Simulation summary

cobalt iron oxide (Co$_2$FeO$_4$) [Imma, No. 74] by r2SCAN+U => unit cell volume (Z = 4) 283.6 Å³
ScBa$_2$AsS$_6$ [Fm$\bar{3}$m, No. 225] by r²SCAN => unit cell volume (40 atoms) 948.6 Å³, volume per atom 23.72 Å³
potassium fluoride (KF) [Fm$\bar{3}$m, No. 225] by GGA-PBEsol => unit cell volume (Z = 4) 149.4 Å³, volume per atom 18.67 Å³
scandium indium oxide (ScIn$_7$O$_{12}$) [R$\bar{3}$, No. 148] by r²SCAN => unit cell volume (hexagonal axes, 120 atoms) 1514 Å³, volume per atom 12.62 Å³